Simulation summary

Crystal	Symmetry	Functional	Result
Pd6Au3Ga	P21/m	r²SCAN	volume of the unit cell 312.6 Å³; number of formula units Z 2
Ba4TeSI2	Cmmm	r²SCAN	volume of the unit cell 638.1 Å³; number of atoms in the cell 16
ZnBe4Te5	I-4m2	r²SCAN	volume of the unit cell 475.6 Å³; number of atoms in the cell 20
CaEu3S4	Pm-3m	r²SCAN	volume of the unit cell (8 atoms) 198.6 Å³
barium iodate (Ba(IO3)2)	C2	r2SCAN+rVV10	volume of the unit cell (Z = 2) 337.9 Å³
IrPd3	I4/mmm	SOGGA	volume of the unit cell 113.3 Å³; number of formula units Z 2
lead(II) titanate (PbTiO3)	Pm-3m	PBE+U	volume of the unit cell 63.76 Å³; number of formula units Z 1
NiCrF5	Immm	r2SCAN+U	volume of the unit cell 175.4 Å³; number of atoms in the cell 14
ferberite (FeWO4)	P2/c	optB86b-vdW	volume of the unit cell (Z = 2) 131.4 Å³
lithium zinc antimonide (LiZnSb)	P63mc	GGA-PBE	volume of the unit cell 250.1 Å³; number of formula units Z 4
ThOs3Al2	P6/mmm	r²SCAN	volume of the unit cell 104.8 Å³; number of formula units Z 1
MgIn3Sn	P21/c	r²SCAN	volume of the unit cell 513.0 Å³; number of formula units Z 4
Fe3CoPtNi	P4mm	GGA-PBEsol	volume of the unit cell 70.66 Å³; number of atoms in the cell 6; volume per atom 11.78 Å³
MnSc2HfSe6	R-3	r2SCAN+rVV10	volume of the unit cell (hexagonal axes) 706.8 Å³; number of formula units Z 3; volume per atom 23.56 Å³
Sc2InAl2N5	C2/m	DFT-LDA	volume of the unit cell (20 atoms) 202.6 Å³
Sr4Pd4Au4As4BiSb3	I4mm	HSEsol	volume of the unit cell (40 atoms) 896.0 Å³; volume per atom 22.40 Å³